Computed values

PBE+U gives CrSrNaO3 [Cmce, No. 64] (remark: another spin order may be lower) a total spin moment per formula unit of 3.0 μB.
PBE gives KCr5Te8 [C2/m] a total spin moment per formula unit of 3.01 μB.
r2SCAN gives Be3PtIr3Tc [P4mm, No. 99] a total magnetic moment per formula unit of 0.00 μB.
r2SCAN gives HgMnK2F6 [I4/mmm, No. 139] a total spin moment of 0.00 μB per formula unit.
r2SCAN predicts that Mn4GeS8 [F-43m, No. 216] has a total spin moment of 15.43 μB/formula unit.
HSE06+D3 predicts that Cs6Sb2Se7 [P-1, No. 2] has a magnetic moment of 0.00 μB/formula unit.
r2SCAN predicts that W2Ca2SrBa3O12 [P1, No. 1] has a total spin moment of 0.00 μB/formula unit.
r2SCAN predicts that TcBa4O6 [I4/mmm, No. 139] has a net magnetic moment of 0.00 μB per formula unit.
PBEsol gives Fe2ZnO4 [Imma, No. 74] a net moment m per formula unit of 0.09 Bohr magnetons.
PBE predicts that Co8MoNb2Ta [P-4m2, No. 115] (remark: doubtful; another spin order may be lower) has a magnetic moment of 4.76 μB per formula unit.
r2SCAN gives BaAg2SnS4 [P3121] a magnetic moment of 0.00 μB/formula unit.
optB86b-vdW gives Co3B [Pnma, No. 62] a net moment m per formula unit of 3.28 Bohr magnetons.
r2SCAN+rVV10 gives CsPdH4 [Cmcm] a magnetic moment of 0.00 μB per formula unit.
r2SCAN+rVV10 gives HgTl2SiTe4 [I-42m, No. 121] a magnetic moment of 0.00 μB/formula unit.
r2SCAN gives InRbO2 [Pbca, No. 61] a net moment per formula unit of 0.00 μB.
r2SCAN gives Sn3Ti2 [Fmmm, No. 69] (remark: the magnetic order is undecided) a net moment m per formula unit of 0.04 Bohr magnetons.
r2SCAN+rVV10 gives TiNaRbO3 [C2/c, No. 15] a magnetic moment of 0.00 μB per formula unit.
r2SCAN+rVV10 gives W3Se5S5 [P1, No. 1] a net moment of 0.00 μB/formula unit.
r2SCAN predicts that corundum-type V2O3 has a magnetic moment per formula unit of 0.00 μB.
r2SCAN gives Bi4Zn3Ba3 [Cm, No. 8] a magnetic moment per formula unit of 0.00 μB.
r2SCAN+rVV10 gives MnPS3 [P-31m, No. 162] a magnetic moment per formula unit of 0.00 μB.
r2SCAN gives MnP-type PdSi a magnetic moment of 0.00 μB per formula unit.
r2SCAN predicts that ScLi5Cl8 [Cmmm, No. 65] has a net moment m per formula unit of 0.00 Bohr magnetons.
r2SCAN predicts that BiAl3Mg2Ba4K [P-6m2, No. 187] has a magnetic moment per formula unit of 0.00 μB.